Simulation summary

In2Ga3P2As3 in Imm2
functional: PBEsol
cell volume (20 atoms): 474.0 Å³

ZrCu5P in P4/mmm
functional: HSE06
cell volume (Z = 1): 102.7 Å³
volume per atom: 14.67 Å³

Na2Mo3Se4 in P-1
functional: r2SCAN
cell volume: 376.7 Å³
number of formula units Z: 2

orthorhombic MoPt2 in Cmmm, orthorhombic
functional: PET-OMat-S (machine-learned potential)
cell volume (6 atoms): 93.41 Å³
volume per atom: 15.57 Å³